Simulation summary

r2SCAN gives Ni6MgY12 (space group Im-3) a cell volume of 935.6 Å³, a number of formula units Z of 2 and a volume per atom of 24.62 Å³. r2SCAN gives NiBa2As2 (space group Cmcm) a cell volume of 543.8 Å³, a number of formula units Z of 4 and a volume per atom of 27.19 Å³.